DFT results

amorphous Sb32As21Te47 was studied in r2SCAN with HSE06's shift (remark: a learned potential made the glass; this method failed a lab check: Tauc gap, between like materials), where its calculated Tauc gap equals 0.646 eV.
Sr2AlPN4 (I-4) was studied in r2SCAN+U, at the ground state's structure, where its estimated depth of the Ce³⁺ 5d level below the conduction band edge equals 1.48 eV.
YSbSe3(001) surface (P2_1/m) was studied in r2SCAN+rVV10, where its valence band maximum below the vacuum level equals 5.83 eV.
Within r2SCANh, RbHf6(CN2)2F21 (Fmm2) is found to have a calculated minimum direct band gap of 4.63 eV, a calculated band gap including spin-orbit coupling of 4.59 eV, a ρ_calc of 4.54 g cm⁻³ and an energy relative to the most stable decomposition products of 50 meV atom⁻¹.